Calculated properties

Calculations on Ca1 Cu1 Ru1 Si2 (I-4m2, No. 119) with PBEsol+DMFT yield a largest lasting moment of a d shell in the paramagnet of 0.118 μB, a largest instantaneous moment of a d shell of 1.403 μB and a mass enhancement of the quasiparticles of 1.082.